DFT results

Compound  Theory  Remark  Result
amorphous 28.8Al2O3–48.5HfO2–12.1Sc2O3–10.6Ta2O5 (mol%)  r²SCAN+rVV10  a learned potential made the glass; this method failed its lab check; its conductivities tend to be low  Allen-Feldman thermal conductivity (100 K) 0.398 W/(m K); Allen-Feldman thermal conductivity (150 K) 0.580 W/(m K); Allen-Feldman thermal conductivity (200 K) 0.722 W/(m K); Allen-Feldman thermal conductivity (250 K) 0.827 W/(m K); Allen-Feldman thermal conductivity (400 K) 1.00 W/(m K); Allen-Feldman thermal conductivity (500 K) 1.06 W/(m K)
a-In20Ga20O60  r²SCAN+rVV10  a learned potential made the glass; this method failed its lab check; its conductivities tend to be low  Allen-Feldman thermal conductivity (600 K) 0.876 W/(m K)
amorphous Ta69Si21Pb10 oxide  r²SCAN+rVV10  a learned potential made the glass; this method failed its lab check; its conductivities tend to be low  Allen-Feldman thermal conductivity (600 K) 0.688 W/(m K)
amorphous Si49C40N11 at 2.613 g/cm³  r²SCAN+rVV10  a learned potential made the glass; the glass is under strong stress; this method failed its lab check; its conductivities tend to be low  Allen-Feldman thermal conductivity (100 K) 0.518 W/(m K); Allen-Feldman thermal conductivity (150 K) 0.813 W/(m K); Allen-Feldman thermal conductivity (200 K) 1.02 W/(m K); Allen-Feldman thermal conductivity (250 K) 1.17 W/(m K); Allen-Feldman thermal conductivity (400 K) 1.40 W/(m K); Allen-Feldman thermal conductivity (500 K) 1.47 W/(m K)
amorphous 49.3In2O3–41.8HfO2–9ZnO (mol%)  r²SCAN+rVV10  a learned potential made the glass; this method failed its lab check; its conductivities tend to be low  Allen-Feldman thermal conductivity (100 K) 0.431 W/(m K); Allen-Feldman thermal conductivity (150 K) 0.571 W/(m K); Allen-Feldman thermal conductivity (200 K) 0.671 W/(m K); Allen-Feldman thermal conductivity (250 K) 0.741 W/(m K); Allen-Feldman thermal conductivity (400 K) 0.848 W/(m K); Allen-Feldman thermal conductivity (500 K) 0.880 W/(m K)
amorphous 35TiO2–6ZrO2–59TeO2 (mol%)  r²SCAN+rVV10  a learned potential made the glass; this method failed its lab check; its conductivities tend to be low  Allen-Feldman thermal conductivity (600 K) 0.776 W/(m K)
a-Al0.7Si0.14Hf0.09La0.07O1.256N0.239  r²SCAN+rVV10  a learned potential made the glass; this method failed its lab check; its conductivities tend to be low  Allen-Feldman thermal conductivity (100 K) 0.430 W/(m K); Allen-Feldman thermal conductivity (150 K) 0.672 W/(m K); Allen-Feldman thermal conductivity (200 K) 0.857 W/(m K); Allen-Feldman thermal conductivity (250 K) 0.994 W/(m K); Allen-Feldman thermal conductivity (400 K) 1.23 W/(m K); Allen-Feldman thermal conductivity (500 K) 1.30 W/(m K)
a-Y0.7Al0.11Zr0.1Hf0.09O1.324N0.181  r²SCAN+rVV10  a learned potential made the glass; this method failed its lab check; its conductivities tend to be low  Allen-Feldman thermal conductivity (100 K) 0.466 W/(m K); Allen-Feldman thermal conductivity (150 K) 0.636 W/(m K); Allen-Feldman thermal conductivity (200 K) 0.753 W/(m K); Allen-Feldman thermal conductivity (250 K) 0.831 W/(m K); Allen-Feldman thermal conductivity (400 K) 0.950 W/(m K); Allen-Feldman thermal conductivity (500 K) 0.985 W/(m K)
amorphous 55.1SiO2–36.8SrO–8.1Al2O3 (mol%)  r²SCAN+rVV10  a learned potential made the glass; this method failed its lab check; its conductivities tend to be low  Allen-Feldman thermal conductivity (600 K) 0.783 W/(m K)
a-Si0.9Mg0.1O1.267N0.422  r²SCAN+rVV10  a learned potential made the glass; this method failed its lab check; its conductivities tend to be low  Allen-Feldman thermal conductivity (600 K) 1.20 W/(m K)
a-Si0.7Al0.3O1.212N0.426  r²SCAN+rVV10  a learned potential made the glass; this method failed its lab check; its conductivities tend to be low  Allen-Feldman thermal conductivity (600 K) 1.35 W/(m K)
amorphous Si37B35H28 at 2.081 g/cm³  r²SCAN+rVV10  a learned potential made the glass; this method failed its lab check; its conductivities tend to be low  Allen-Feldman thermal conductivity (600 K) 0.584 W/(m K)
amorphous Ge23As17Se60  r²SCAN+rVV10  a learned potential made the glass; this method failed its lab check; its conductivities tend to be low  Allen-Feldman thermal conductivity (600 K) 0.151 W/(m K)
a-As31Ge25Se44  r²SCAN+rVV10  a learned potential made the glass; this method failed its lab check; its conductivities tend to be low  Allen-Feldman thermal conductivity (600 K) 0.162 W/(m K)
amorphous 95In2O3–5Al2O3 (mol%)  r²SCAN+rVV10  a learned potential made the glass; this method failed its lab check; its conductivities tend to be low  Allen-Feldman thermal conductivity (100 K) 0.445 W/(m K); Allen-Feldman thermal conductivity (150 K) 0.582 W/(m K); Allen-Feldman thermal conductivity (200 K) 0.676 W/(m K); Allen-Feldman thermal conductivity (250 K) 0.740 W/(m K); Allen-Feldman thermal conductivity (400 K) 0.835 W/(m K); Allen-Feldman thermal conductivity (500 K) 0.863 W/(m K)
a-Sb24Te39Se37  r²SCAN+rVV10  a learned potential made the glass; this method failed its lab check; its conductivities tend to be low  Allen-Feldman thermal conductivity (100 K) 0.143 W/(m K); Allen-Feldman thermal conductivity (150 K) 0.150 W/(m K); Allen-Feldman thermal conductivity (200 K) 0.153 W/(m K); Allen-Feldman thermal conductivity (250 K) 0.154 W/(m K); Allen-Feldman thermal conductivity (400 K) 0.155 W/(m K); Allen-Feldman thermal conductivity (500 K) 0.156 W/(m K)
a-Si0.93Zr0.07O0.58N0.947  r²SCAN+rVV10  a learned potential made the glass; this method failed its lab check; its conductivities tend to be low  Allen-Feldman thermal conductivity (100 K) 0.437 W/(m K); Allen-Feldman thermal conductivity (150 K) 0.690 W/(m K); Allen-Feldman thermal conductivity (200 K) 0.885 W/(m K); Allen-Feldman thermal conductivity (250 K) 1.03 W/(m K); Allen-Feldman thermal conductivity (400 K) 1.30 W/(m K); Allen-Feldman thermal conductivity (500 K) 1.39 W/(m K)
a-Si73H27 (ρ = 2.068 g/cm³)  r²SCAN+rVV10  a learned potential made the glass; this method failed its lab check; its conductivities tend to be low  Allen-Feldman thermal conductivity (100 K) 0.340 W/(m K); Allen-Feldman thermal conductivity (150 K) 0.436 W/(m K); Allen-Feldman thermal conductivity (200 K) 0.493 W/(m K); Allen-Feldman thermal conductivity (250 K) 0.529 W/(m K); Allen-Feldman thermal conductivity (400 K) 0.577 W/(m K); Allen-Feldman thermal conductivity (500 K) 0.591 W/(m K)
amorphous 78.8ZrO2–21.2Ta2O5 (mol%)  r²SCAN+rVV10  a learned potential made the glass; this method failed its lab check; its conductivities tend to be low  Allen-Feldman thermal conductivity (100 K) 0.427 W/(m K); Allen-Feldman thermal conductivity (150 K) 0.603 W/(m K); Allen-Feldman thermal conductivity (200 K) 0.733 W/(m K); Allen-Feldman thermal conductivity (250 K) 0.827 W/(m K); Allen-Feldman thermal conductivity (400 K) 0.980 W/(m K); Allen-Feldman thermal conductivity (500 K) 1.03 W/(m K)
amorphous B58Si36C6 at 2.074 g/cm³  r²SCAN+rVV10  a learned potential made the glass; this method failed its lab check; its conductivities tend to be low  Allen-Feldman thermal conductivity (100 K) 0.368 W/(m K); Allen-Feldman thermal conductivity (150 K) 0.530 W/(m K); Allen-Feldman thermal conductivity (200 K) 0.636 W/(m K); Allen-Feldman thermal conductivity (250 K) 0.706 W/(m K); Allen-Feldman thermal conductivity (400 K) 0.809 W/(m K); Allen-Feldman thermal conductivity (500 K) 0.840 W/(m K)
amorphous 43.9Al2O3–25.9HfO2–20.1SiO2–10.1ZrO2 (mol%)  r²SCAN+rVV10  a learned potential made the glass; this method failed its lab check; its conductivities tend to be low  Allen-Feldman thermal conductivity (600 K) 1.30 W/(m K)
a-Ge25Sb20Si7Te48  r²SCAN+rVV10  a learned potential made the glass; this method failed its lab check; its conductivities tend to be low  Allen-Feldman thermal conductivity (600 K) 0.143 W/(m K)
amorphous 60.7In2O3–17.9Al2O3–10.7SiO2–10.7SnO2 (mol%)  r²SCAN+rVV10  a learned potential made the glass; this method failed its lab check; its conductivities tend to be low  Allen-Feldman thermal conductivity (100 K) 0.407 W/(m K); Allen-Feldman thermal conductivity (150 K) 0.543 W/(m K); Allen-Feldman thermal conductivity (200 K) 0.639 W/(m K); Allen-Feldman thermal conductivity (250 K) 0.705 W/(m K); Allen-Feldman thermal conductivity (400 K) 0.808 W/(m K); Allen-Feldman thermal conductivity (500 K) 0.838 W/(m K)
a-Ge44Si22Se34  r²SCAN+rVV10  a learned potential made the glass; this method failed its lab check; its conductivities tend to be low  Allen-Feldman thermal conductivity (600 K) 0.256 W/(m K)
amorphous 87.6ZrO2–12.4La2O3 (mol%)  r²SCAN+rVV10  a learned potential made the glass; this method failed its lab check; its conductivities tend to be low  Allen-Feldman thermal conductivity (100 K) 0.463 W/(m K); Allen-Feldman thermal conductivity (150 K) 0.650 W/(m K); Allen-Feldman thermal conductivity (200 K) 0.782 W/(m K); Allen-Feldman thermal conductivity (250 K) 0.873 W/(m K); Allen-Feldman thermal conductivity (400 K) 1.01 W/(m K); Allen-Feldman thermal conductivity (500 K) 1.05 W/(m K)
a-Hf0.67La0.33O0.995N0.56  r²SCAN+rVV10  a learned potential made the glass; this method failed its lab check; its conductivities tend to be low  Allen-Feldman thermal conductivity (100 K) 0.408 W/(m K); Allen-Feldman thermal conductivity (150 K) 0.540 W/(m K); Allen-Feldman thermal conductivity (200 K) 0.637 W/(m K); Allen-Feldman thermal conductivity (250 K) 0.706 W/(m K); Allen-Feldman thermal conductivity (400 K) 0.815 W/(m K); Allen-Feldman thermal conductivity (500 K) 0.847 W/(m K)
amorphous Sb46Te54  r²SCAN+rVV10  a learned potential made the glass; this method failed its lab check; its conductivities tend to be low  Allen-Feldman thermal conductivity (100 K) 0.150 W/(m K); Allen-Feldman thermal conductivity (150 K) 0.157 W/(m K); Allen-Feldman thermal conductivity (200 K) 0.159 W/(m K); Allen-Feldman thermal conductivity (250 K) 0.160 W/(m K); Allen-Feldman thermal conductivity (400 K) 0.162 W/(m K); Allen-Feldman thermal conductivity (500 K) 0.162 W/(m K)
amorphous 77Ta2O5–23Al2O3 (mol%)  r²SCAN+rVV10  a learned potential made the glass; this method failed its lab check; its conductivities tend to be low  Allen-Feldman thermal conductivity (600 K) 0.787 W/(m K)
a-Sb18As8Te47Se27  r²SCAN+rVV10  a learned potential made the glass; this method failed its lab check; its conductivities tend to be low  Allen-Feldman thermal conductivity (100 K) 0.135 W/(m K); Allen-Feldman thermal conductivity (150 K) 0.140 W/(m K); Allen-Feldman thermal conductivity (200 K) 0.142 W/(m K); Allen-Feldman thermal conductivity (250 K) 0.143 W/(m K); Allen-Feldman thermal conductivity (400 K) 0.144 W/(m K); Allen-Feldman thermal conductivity (500 K) 0.145 W/(m K)
amorphous In55Zn24Zr21 oxide  r²SCAN+rVV10  a learned potential made the glass; this method failed its lab check; its conductivities tend to be low  Allen-Feldman thermal conductivity (100 K) 0.461 W/(m K); Allen-Feldman thermal conductivity (150 K) 0.611 W/(m K); Allen-Feldman thermal conductivity (200 K) 0.715 W/(m K); Allen-Feldman thermal conductivity (250 K) 0.786 W/(m K); Allen-Feldman thermal conductivity (400 K) 0.894 W/(m K); Allen-Feldman thermal conductivity (500 K) 0.925 W/(m K)
amorphous 71.8SnO2–28.2In2O3 (mol%)  r²SCAN+rVV10  a learned potential made the glass; this method failed its lab check; its conductivities tend to be low  Allen-Feldman thermal conductivity (600 K) 0.908 W/(m K)
amorphous 25Na2O–75SiO2 (mol%)  r²SCAN+rVV10  a learned potential made the glass; this method failed its lab check; its conductivities tend to be low  Allen-Feldman thermal conductivity (100 K) 0.414 W/(m K); Allen-Feldman thermal conductivity (150 K) 0.549 W/(m K); Allen-Feldman thermal conductivity (200 K) 0.638 W/(m K); Allen-Feldman thermal conductivity (250 K) 0.701 W/(m K); Allen-Feldman thermal conductivity (400 K) 0.813 W/(m K); Allen-Feldman thermal conductivity (500 K) 0.854 W/(m K)